Computed values

CuHg2ScSe4 (I-4) | HSE06 (remark: doubtful) | orientationally averaged effective hole mass (harmonic average) 1.377 m_e
ScInAlN3 (P2/m), neutral N vacancy (next to 1 Al, 3 In and 2 Sc), 48-atom cell, from the pure elements | vdW-DF-cx (remark: doubtful: it includes the strain energy of another functional's geometry) | formation energy 2.6 eV
Ti2GaN(11-20) surface (R3m, rhombohedral), slab thickness = 4.4 Å | r²SCAN | electronic DOS in a window of about ±0.2 eV centered on the Fermi energy 0.463 states/eV per atom
Ti4CN (P2_1/c, monoclinic) | r²SCAN | cell volume per atom 13 Å^3/atom
Sr2ZnO3 (P-3m1, trigonal) | rMS-RPBEl | cell volume per atom 15 Å^3/atom
Hf4NbRh3 (Pmmm, orthorhombic) | r²SCAN | average atomic basin volume of hafnium from Bader analysis 14.3 Å^3 | average atomic basin volume of niobium from Bader analysis 19.6 Å^3 | average atomic basin volume of rhodium from Bader analysis 21.6 Å^3
CaTh(BO3)2 (R-3) | HSE06 | computed E_g 6.8 eV
CoPtAsO6 (P-31c, trigonal) | r2SCAN+U (remark: metallic, and in good metals electrons carry most of the heat) | bulk-to-shear modulus ratio 1.95 | longitudinal speed of sound 5.99 km/s | transverse wave speed c_T 3.31 km/s | v_m 3.69 km/s | T_Debye 504 K | amorphous limit of the lattice thermal conductivity 1.5 W/(m·K)